1. AlPO4 [C2]: r2SCAN cell volume (Z = 6) 621.7 Å³
2. Cs5TlTe2S [Amm2]: optB86b-vdW unit cell volume 792.0 Å³, number of atoms in the cell 18